- Ta (space group Im-3m), -1.5% biaxial strain in the (001) plane: GGA-PBEsol crystallographic density Dx 17.21 g/cm^3, mean NN distance 2.831 Å, minimum distance from Ta to its nearest neighbors 2.831 Å, maximum first-shell Ta–neighbour separation r_max 2.831 Å, relative change in the (001) interplanar spacing 1.870 %; vs lab value: unstrained Ta (Im-3m): density 16.654 g/cm³ (given as specific gravity)
- cubic AlCu (space group Pm-3m, cubic): GGA-PBEsol crystallographic density Dx 5.811 g/cm^3, mean NN distance 2.561 Å, a 2.957 Å, mean Cu-site bond distance (CN = 8) 2.561 Å; vs lab value: AlCu (body-centered orthorhombic): density 5.13 g/cm³
- trigonal MoZr4Sb (space group P-3m1, trigonal): r²SCAN crystallographic density Dx 7.70 g/cm^3, decomposition energy (negative if stable) 342 meV/atom, cohesive energy (E_coh) 5.23 eV per atom, electronic DOS g(EF) 0.78 per eV per atom
- trigonal Cr2Te3 (chromium(III) telluride) (space group P-31c, trigonal): GGA-PBE crystallographic density Dx 6.39 g/cm^3, decomposition energy (negative if stable) 1 meV/atom, cohesive energy (E_coh) 3.30 eV per atom, electronic DOS g(EF) 0.28 per eV per atom; vs lab value: density 7 g/cm³